DFT results

* LaTiAl2O6 in P4/nbm: MACE-MPA-0 (machine-learned potential) volume of the conventional unit cell (20 atoms) 207.7 Å³, volume per atom 10.38 Å³
* Tb2O3 in #164: r²SCAN volume of the conventional unit cell 69.19 Å³, number of formula units Z 1, volume per atom 13.84 Å³
* rock-salt NaBr: OFR2 volume of the conventional unit cell (Z = 4) 201.7 Å³, volume per atom 25.21 Å³
* WNbGeSi3 in #99: GGA-PBEsol volume of the conventional unit cell 85.42 Å³, number of formula units Z 1
* Pb2TiNbO6 in #123: WC volume of the conventional unit cell (10 atoms) 127.5 Å³, volume per atom 12.75 Å³
* Ba2Au2Zn3 in #12: r²SCAN volume of the conventional unit cell 349.3 Å³, number of atoms in the cell 14, volume per atom 24.95 Å³
* Pt4S3Se3Te2 in #156: r²SCAN+rVV10 volume of the conventional unit cell 265.3 Å³, number of formula units Z 1
* NbCr2Si in #40: GGA-PBEsol volume of the conventional unit cell (Z = 4) 206.0 Å³
* NaSrZn3Si in #69: r²SCAN+rVV10 volume of the conventional unit cell 1064 Å³, number of atoms in the cell 48, volume per atom 22.16 Å³
* BaSrCu2O4 in #38: r²SCAN+U volume of the conventional unit cell 247.2 Å³, number of formula units Z 2
* Ba2P in #139: HSE volume of the conventional unit cell 431.7 Å³, number of formula units Z 4, volume per atom 35.97 Å³
* AuInTe2 in #4: PET-MAD-S 1.6+D3(BJ) (machine-learned potential) volume of the conventional unit cell 230.8 Å³, number of atoms in the cell 8